Computed values

orthorhombic Ni4GeSi [Pmn21] was studied in GGA-PBEsol, where its unit cell volume equals 132.5 Å³ and its number of formula units Z equals 2.

Within SevenNet-l3i5 (machine-learned potential), TaW4Mo [P-1] is found to have a unit cell volume (6 atoms) of 98.10 Å³ and a volume per atom of 16.35 Å³.

Within r²SCAN+U, Ba4La2Fe3GaO12F2 [P4mm] is found to have a unit cell volume (24 atoms) of 345.4 Å³ and a volume per atom of 14.39 Å³.

Within r²SCAN, tetragonal CsAu [P42/nmc] is found to have a unit cell volume of 647.2 Å³ and a number of atoms in the cell of 16.

Al4SnSiTe2 [I-4] was studied in mBEEF, where its unit cell volume equals 450.2 Å³ and its number of formula units Z equals 2.

monoclinic Sn4PTe2Se [P2/m] was studied in r²SCAN+rVV10, where its unit cell volume (Z = 1) equals 219.2 Å³.

rhombohedral Cd3Zn4S3Se4 [R3m] was studied in GGA-PBEsol, where its unit cell volume (hexagonal axes) equals 794.7 Å³ and its number of formula units Z equals 3.

tetragonal EuNiZnAl2 [I4mm] was studied in HISS, where its unit cell volume equals 189.8 Å³ and its number of atoms in the cell equals 10.

elpasolite Cs2NaScCl6 was studied in r²SCAN+rVV10, where its unit cell volume (40 atoms) equals 1126 Å³ and its volume per atom equals 28.16 Å³.

Within GGA-PBE, cubic Cs2GeF6 [Fm-3m] is found to have a unit cell volume (36 atoms) of 773.1 Å³.

LiPN2 [I-42d] was studied in r²SCAN, where its unit cell volume equals 148.6 Å³ and its number of atoms in the cell equals 16.

Within LDA, RbIF [I4/mmm] is found to have a unit cell volume (12 atoms) of 329.7 Å³.

Within r²SCAN, orthorhombic LaNiGa [Pnma] is found to have a unit cell volume (Z = 4) of 235.0 Å³.

Within r²SCAN, rhombohedral Ag4GaTa3O12 [R-3] is found to have a unit cell volume (hexagonal axes, Z = 3) of 695.4 Å³.

orthorhombic TiTaO4 [P21212] was studied in r²SCAN, where its unit cell volume equals 134.5 Å³, its number of formula units Z equals 2 and its volume per atom equals 11.21 Å³.

trigonal LiTlBaMgCrO4(PO4)2 [P-3] was studied in r²SCAN+rVV10, where its unit cell volume equals 469.7 Å³ and its number of atoms in the cell equals 38.